DFT results

[r2SCAN with HSE06 band edges] zinc antimonite (P42/mbc, #135), O interstitial (remark: further charges may be stable): zero phonon line (electron capture at charge +2) = 2.24 eV, relaxation energy (electron capture at charge +2) = 0.89 eV, mean phonon energy (electron capture at charge +2) = 51 meV, classical barrier to nonradiative capture (electron capture at charge +2) = 0.52 eV, emission peak if radiative (electron capture at charge +2) = 1.36 eV, emission width at 300 K (electron capture at charge +2) = 0.58 eV
[r2SCAN with HSE06 band edges] CsNaTiO3 (Cmcm), N on O's site, site 8e at 0.29 0 0: zero phonon line (electron capture at charge 0) = 2.94 eV, relaxation energy (electron capture at charge 0) = 1.02 eV, mean phonon energy (electron capture at charge 0) = 63 meV, lower bound on the Huang Rhys factor (electron capture at charge 0) = 16.2, classical barrier to nonradiative capture (electron capture at charge 0) = 0.89 eV, emission peak if radiative (electron capture at charge 0) = 1.91 eV
[r2SCAN with HSE06 band edges] tetragonal strontium molybdate(VI), N-for-O substitution (remark: further charges may be stable): zero phonon line (electron capture at charge 0) = 2.79 eV, relaxation energy (electron capture at charge 0) = 0.90 eV, mean phonon energy (electron capture at charge 0) = 74 meV, lower bound on the Huang Rhys factor (electron capture at charge 0) = 12.2, emission peak if radiative (electron capture at charge 0) = 1.89 eV
[r2SCAN with HSE06 band edges] Ba2TiSi2O8 (P4bm, #100), Al-for-Si substitution: zero phonon line (electron capture at charge 0) = 4.61 eV, relaxation energy (electron capture at charge 0) = 1.73 eV, mean phonon energy (electron capture at charge 0) = 49 meV, classical barrier to nonradiative capture (electron capture at charge 0) = 1.20 eV, emission peak if radiative (electron capture at charge 0) = 2.88 eV, emission width at 300 K (electron capture at charge 0) = 0.80 eV
[r2SCAN with HSE06 band edges] AgZn3GaS5 (P1, #1), N-for-S substitution, crystallographic site 1a located at 0.14, 0.52, 0.61 (remark: further charges may be stable): zero phonon line (electron capture at charge 0) = 2.48 eV, relaxation energy (electron capture at charge 0) = 0.23 eV, mean phonon energy (electron capture at charge 0) = 32 meV, lower bound on the Huang Rhys factor (electron capture at charge 0) = 7.1, classical barrier to nonradiative capture (electron capture at charge 0) = 5.63 eV, emission peak if radiative (electron capture at charge 0) = 2.25 eV
[r2SCAN+rVV10 with HSE06 band edges] In2Se2S (I41md, #109), S interstitial: zero phonon line (hole capture at charge -2) = 1.52 eV, relaxation energy (hole capture at charge -2) = 0.66 eV, mean phonon energy (hole capture at charge -2) = 11 meV, lower bound on the Huang Rhys factor (hole capture at charge -2) = 58.6, classical barrier to nonradiative capture (hole capture at charge -2) = 0.28 eV, emission peak if radiative (hole capture at charge -2) = 0.86 eV
[r2SCAN with HSE06 band edges] CdSnF6 (R-3, #148), Al-for-Sn substitution (remark: further charges may be stable): zero phonon line (electron capture at charge 0) = 3.18 eV, relaxation energy (electron capture at charge 0) = 2.30 eV, mean phonon energy (electron capture at charge 0) = 52 meV, lower bound on the Huang Rhys factor (electron capture at charge 0) = 44.3, classical barrier to nonradiative capture (electron capture at charge 0) = 0.09 eV
[r2SCAN with HSE06 band edges] double perovskite La2MgGeO6, Ca-for-La substitution: zero phonon line (electron capture at charge 0) = 5.17 eV, relaxation energy (electron capture at charge 0) = 1.27 eV, mean phonon energy (electron capture at charge 0) = 56 meV, lower bound on the Huang Rhys factor (electron capture at charge 0) = 22.9, classical barrier to nonradiative capture (electron capture at charge 0) = 2.99 eV, emission peak if radiative (electron capture at charge 0) = 3.90 eV
[r2SCAN+rVV10 with HSE06 band edges] 2H-moly disulfide (P63/mmc, #194), Mo interstitial (remark: further charges may be stable): zero phonon line (electron capture at charge +2) = 0.82 eV, relaxation energy (electron capture at charge +2) = 0.04 eV, emission peak if radiative (electron capture at charge +2) = 0.78 eV, emission width at 300 K (electron capture at charge +2) = 0.11 eV
[r2SCAN with HSE06 band edges] perovskite yttrium orthoscandate, Mg-for-Y substitution: zero phonon line (electron capture at charge 0) = 5.45 eV, relaxation energy (electron capture at charge 0) = 1.41 eV, mean phonon energy (electron capture at charge 0) = 57 meV, lower bound on the Huang Rhys factor (electron capture at charge 0) = 24.8, classical barrier to nonradiative capture (electron capture at charge 0) = 2.88 eV, emission peak if radiative (electron capture at charge 0) = 4.04 eV
[r2SCAN with HSE06 band edges] ZnAlON (Pmc21, #26), C-for-N substitution: zero phonon line (hole capture at charge -1) = 1.85 eV, relaxation energy (hole capture at charge -1) = 0.62 eV, mean phonon energy (hole capture at charge -1) = 62 meV, lower bound on the Huang Rhys factor (hole capture at charge -1) = 10.0, classical barrier to nonradiative capture (hole capture at charge -1) = 0.60 eV, emission peak if radiative (hole capture at charge -1) = 1.22 eV
[r2SCAN with HSE06 band edges] V2Te2O9 (P21/c), V vacancy, site 4e at 0.29 0.54 0.26: zero phonon line (hole capture at charge -3) = 1.62 eV, relaxation energy (hole capture at charge -3) = 0.86 eV, classical barrier to nonradiative capture (hole capture at charge -3) = 0.17 eV, emission peak if radiative (hole capture at charge -3) = 0.76 eV
[DD-RSH-CAM] rutile titanium(IV) oxide (P42/mnm, #136), F-for-O substitution (remark: further charges may be stable): zero phonon line (hole capture at charge 0) = 3.14 eV, relaxation energy (hole capture at charge 0) = 1.16 eV, mean phonon energy (hole capture at charge 0) = 82 meV, lower bound on the Huang Rhys factor (hole capture at charge 0) = 14.2, emission peak if radiative (hole capture at charge 0) = 1.98 eV
[r2SCAN with HSE06 band edges] half-Heusler TiCoSb (F-43m), O on Sb's site: zero phonon line (hole capture at charge -2) = 0.95 eV, relaxation energy (hole capture at charge -2) = 0.17 eV, mean phonon energy (hole capture at charge -2) = 24 meV, lower bound on the Huang Rhys factor (hole capture at charge -2) = 6.9, classical barrier to nonradiative capture (hole capture at charge -2) = 0.91 eV, emission peak if radiative (hole capture at charge -2) = 0.78 eV
[r2SCAN+rVV10 with HSE06 band edges] C15H12Br2N2O3 (Cc, #9), Cl-for-O substitution, crystallographic site 4a located at 0.22, 0.09, 0.71: zero phonon line (hole capture at charge 0) = 1.71 eV, relaxation energy (hole capture at charge 0) = 0.33 eV, mean phonon energy (hole capture at charge 0) = 151 meV, emission peak if radiative (hole capture at charge 0) = 1.38 eV, emission width at 300 K (hole capture at charge 0) = 0.53 eV
[r2SCAN with HSE06 band edges] Li4SeO5 (C2/c, #15), F-for-O substitution, Wyckoff position 8f (0.18, 0.33, 0.66): zero phonon line (hole capture at charge 0) = 2.98 eV, relaxation energy (hole capture at charge 0) = 1.82 eV, mean phonon energy (hole capture at charge 0) = 65 meV, lower bound on the Huang Rhys factor (hole capture at charge 0) = 28.2, classical barrier to nonradiative capture (hole capture at charge 0) = 0.18 eV, emission peak if radiative (hole capture at charge 0) = 1.15 eV